Crystal; Symmetry; System; Method; Remark; Result
2H-WSe2; P63/mmc; Ta on W's site, in the growth that favours it most; r²SCAN+rVV10 with HSE06 band edges; -; "formation energy with Fermi level at valence band top (charge 0) 0.25 eV; formation energy with Fermi level at valence band top (charge -1) 0.34 eV"
Ba4PtTi2O10; Cmce, no. 64; O vacancy defect (Vac_O), 8f site at (0, 0.23, 0.35), most favorable growth conditions for the defect; r²SCAN with HSE06 band edges; further charges may be stable; "formation energy with Fermi level at valence band top (charge +2) -1.36 eV; formation energy with Fermi level at valence band top (charge +1) 0.94 eV; formation energy with Fermi level at valence band top (charge 0) 3.30 eV"
MgCdSn2As4; I-4; Sn vacancy, site 2d at 0 0.5 0.75, in the growth that favours it most; r²SCAN+rVV10 with HSE06 band edges; -; "formation energy with Fermi level at valence band top (charge +2) 1.63 eV; formation energy with Fermi level at valence band top (charge +1) 1.90 eV; formation energy with Fermi level at valence band top (charge 0) 1.83 eV; formation energy with Fermi level at valence band top (charge -1) 3.11 eV; formation energy with Fermi level at valence band top (charge -2) 4.36 eV"
Cd8Te7Se; F-43m, no. 216; Te-on-Se antisite (Te_Se), optimal growth conditions for forming the defect; r²SCAN+rVV10 with HSE06 band edges; Its formation energy is below zero at every Fermi level, so either the crystal takes up this defect in bulk, or a competing phase that would limit it isn't listed; formation energy with Fermi level at valence band top (charge 0) -0.13 eV
Y2MoO3(SeO3)3; P-1; interstitial O, in the growth that favours it most; r²SCAN with HSE06 band edges; further charges may be stable; "formation energy with Fermi level at valence band top (charge +1) 1.67 eV; formation energy with Fermi level at valence band top (charge -2) 7.68 eV"
SrZrO3; Pnma, no. 62; Zr vacancy defect (Vac_Zr), optimal growth conditions for forming the defect; r²SCAN with HSE06 band edges; -; "formation energy with Fermi level at valence band top (charge +4) 1.01 eV; formation energy with Fermi level at valence band top (charge +3) 2.27 eV; formation energy with Fermi level at valence band top (charge +1) 5.15 eV; formation energy with Fermi level at valence band top (charge 0) 6.51 eV; formation energy with Fermi level at valence band top (charge -1) 8.42 eV; formation energy with Fermi level at valence band top (charge -2) 10.38 eV"
α-AgGaO2; -; O vacancy defect (Vac_O), chemical potentials set by the host's decomposition products; r²SCAN with HSE06 band edges; further charges may be stable; "formation energy with Fermi level at valence band top (charge +2) 0.93 eV; formation energy with Fermi level at valence band top (charge +1) 1.83 eV; formation energy with Fermi level at valence band top (charge 0) 3.13 eV"
LaGaTe2; P21/m; N on Te's site, site 2e at 0.7 0.25 0.42, in the growth that favours it most; r²SCAN+rVV10 with HSE06 band edges; -; "formation energy with Fermi level at valence band top (charge 0) 3.27 eV; formation energy with Fermi level at valence band top (charge -1) 3.28 eV"
InSiSe3; C2/m, no. 12; O-on-Se substitution (O_Se), most favourable growth environment for this defect, position 4i, (x, y, z) = (0.42, 0, 0.76); r²SCAN+rVV10 with HSE06 band edges; -; "formation energy with Fermi level at valence band top (charge +2) 1.60 eV; formation energy with Fermi level at valence band top (charge 0) 1.53 eV"
half-Heusler YPtSb; -; Ge-on-Sb substitution (Ge_Sb), optimal growth conditions for forming the defect; r²SCAN with HSE06 band edges; -; "formation energy with Fermi level at valence band top (charge 0) 0.47 eV; formation energy with Fermi level at valence band top (charge -1) 0.48 eV"
In3GaO6; Ia-3, no. 206; In-on-Ga antisite (In_Ga), optimal growth conditions for forming the defect; r²SCAN with HSE06 band edges; Its formation energy is below zero at every Fermi level, so either the crystal takes up this defect in bulk, or a competing phase that would limit it isn't listed; formation energy with Fermi level at valence band top (charge 0) -0.27 eV
K2GeF6; P-3m1, no. 164; Sb-on-Ge substitution (Sb_Ge), optimal growth conditions for forming the defect; r²SCAN with HSE06 band edges; -; "formation energy with Fermi level at valence band top (charge +1) -4.81 eV; formation energy with Fermi level at valence band top (charge -1) 6.85 eV"